First-principles data

- Li2SrHg (Fm-3m): r2SCAN magnetic moment 0.8 μB per formula unit
- MgFeCl6 (No. 148): optPBE-vdW (remark: another spin order may be lower) net moment 4.00 μB/formula unit
- Mn3MoS8 (No. 166): r²SCAN+rVV10 (remark: another spin order may be lower) magnetic moment per formula unit 11.00 μB
- Hf3Ti9Sn6C8 (No. 6): r2SCAN net moment per formula unit 0.00 μB
- Cd2Ge2Sb3P (No. 5): r²SCAN+rVV10 magnetic moment 0.00 μB/formula unit
- Cu3Mg(OH)6Cl2 (P-3m1): PBE+D3 (remark: in its own antiferromagnetic order) total spin moment 0.00 μB/formula unit
- YNb2Rh2 (I4/mmm): PBEsol total magnetic moment 0.00 μB per formula unit
- Rb2AuBi (No. 63): PBE magnetic moment per formula unit 0.00 μB
- K3Li2CdF9 (P-3m1): r2SCAN magnetic moment per formula unit 2.00 μB
- SrBe3O4 (No. 190): HSEsol magnetic moment per formula unit 0.00 μB
- Ba2CuWO6 (I4/mmm): r²SCAN+U net moment m per formula unit 0.00 μ_B
- Ir3Co (No. 166): MGGAC net moment m per formula unit 1.96 μ_B
- Mn4GeS8 (No. 216): r2SCAN total moment μ_tot 12.74 μB per formula unit
- In2Sn3Si2 (No. 1): r2SCAN magnetic moment 0.00 μB per formula unit
- Mg5ZnGa2 (I4/mcm): r2SCAN total magnetic moment per formula unit 0.00 μB
- HgCd6Te7 (No. 146): r²SCAN+rVV10 total magnetic moment per formula unit 0.00 μB
- Ca2ZnFeSi4O12 (No. 5): r²SCAN+U total spin moment per formula unit 0.00 μB
- Cu2BeSiS4 (No. 121): HSE06 magnetic moment 0.00 μB/formula unit
- CeYAu4In2 (No. 123): SOGGA11 (remark: doubtful: the run may have ended in a false, metastable or unconverged electronic or spin state) magnetic moment per formula unit 0.00 μB
- CuNb2Te4 (No. 6): r²SCAN+rVV10 total spin moment 0.00 μB/formula unit
- NpSi2 (No. 15): SCAN+rVV10 total magnetic moment 0.00 μB per formula unit
- Bi2CrAlO6 (No. 146): r2SCAN (remark: other calculations of this phase find no net moment) net magnetic moment 3.0 μB per formula unit
- Ba6GeN3 (No. 176): r2SCAN total spin moment 0.00 μB per formula unit
- MgCdAs (No. 216): PBEsol magnetic moment 0.00 μB/formula unit
- PaCBr (No. 129): r²SCAN+rVV10 net magnetic moment 0.00 μB per formula unit
- TiMo4Ga2 (No. 13): r2SCAN magnetic moment 0.00 μB per formula unit
- ZnWSiN4 (No. 63): r2SCAN magnetic moment 0.00 μB/formula unit
- γ-In2S3 (No. 164): r2SCAN magnetic moment 0.00 μB per formula unit
- half-Heusler PdMnSb (F-43m): LDA net moment per formula unit 4.00 μB
- KEu2Si4O10F (No. 14): r2SCAN net moment m per formula unit 14.00 μ_B
- As2S3 (No. 185): vdW-DF-cx magnetic moment 0.00 μB/formula unit
- CaMnCl6 (No. 5): HISS total spin moment 3.00 μB/formula unit